Calculated properties

Calculations on MgIr2Zn5 (I4mm) with r²SCAN yield a total spin moment per formula unit of 0.00 μB.
Calculations on Li₃YO₃ (#221) with r²SCAN yield a total magnetization per formula unit of 0.00 μB.
With r²SCAN, we obtain for LuNiAl (#189) a net moment per formula unit of 0.00 μB.
With r²SCAN, we obtain for Ni₆IrZn (#123) a total magnetic moment per formula unit of 4.76 μB.
Calculations on UIr (#14) with optPBE-vdW (remark: another spin order may be lower) yield a total magnetic moment per formula unit of 1.33 μB.
With r²SCAN, we obtain for Y2GaCrO6 (P21/c) a total magnetic moment of 3.0 μB/formula unit.
With r2SCAN+rVV10, we obtain for BaAuO₂Br (#40) a total magnetic moment of 0.00 μB per formula unit.
Calculations on SnVPt₂Se₈ (#10) with r²SCAN (remark: another spin order may be lower) yield a magnetic moment of 1.28 μB per formula unit.
With MS2, we obtain for V2Ir3Cu3 (P-4m2) (remark: another spin order may be lower) a total spin moment per formula unit of 2.13 μB.
Calculations on ScOBr (#87) with r2SCAN+rVV10 yield a net magnetic moment of 0.00 μB per formula unit.
Calculations on Bi₂CrAlO₆ (#146) with AM05 (remark: other calculations of this phase find no net moment) yield a magnetic moment of 3.0 μB/formula unit.
Calculations on RhCo (#141) with BLYP (remark: another spin order may be lower) yield a magnetic moment per formula unit of 1.62 μB.
Calculations on ZnCl2 (Ibam) with r2SCAN+rVV10 yield a magnetic moment per formula unit of 0.00 μB.
Calculations on TaIr₄Al₃ (#123) with r²SCAN yield a total magnetization per formula unit of 0.00 μB.
With HSE, we obtain for Li2CdTiO4 (I-42m) a total magnetic moment per formula unit of 0.00 μB.
With r2SCAN+U, we obtain for CoGeO₂(OH)₂ (#43) a magnetic moment per formula unit of 0.00 μB.
With MS-B86bl, we obtain for Gd₂NiAl₄Si₂ (#139) (remark: another spin order may be lower) a total spin moment of 14.37 μB/formula unit.
With r²SCAN, we obtain for Sr₂LaOsO₆ (#4) a total spin moment per formula unit of 0.00 μB.
With r²SCAN, we obtain for Hg₃V₅O₁₄ (#157) (remark: another spin order may be lower) a net magnetic moment of 2.62 μB per formula unit.
Calculations on MgMnNi4Au2N2 (I4/mmm) with LDA (remark: not the ground state) yield a total spin moment of 3.53 μB per formula unit.
Calculations on K₂Co₃Ge₅O₁₄ (#2) with r²SCAN (remark: another spin order may be lower) yield a net magnetic moment of 9.00 μB per formula unit.
Calculations on CsIrF₆ (#148) with r²SCAN yield a net moment of 0.00 μB/formula unit.
Calculations on Hf₃ZnC₂Bi (#12) with r²SCAN yield a total magnetization per formula unit of 0.00 μB.
Calculations on lacunar spinel AlV₄S₈ (#216) with PBE0 yield a magnetic moment of 7.00 μB/formula unit.